First-principles data

| Crystal | Space group | Functional | E_hull [meV atom⁻¹] | Cohesive energy (E_coh) [eV per atom] | DOS at E_F [per eV per atom] | Bare linear specific-heat coefficient γ_b [mJ/(mol K²)] | Crystal density [g cm⁻³] | E_form (SOC) [eV per atom] |
|---|---|---|---|---|---|---|---|---|
| Pt4CoFe5 | Pmmm | DFT (r2SCAN) | 51 | 5.34 | 0.59 | 13.8 | 13.76 | -0.253 |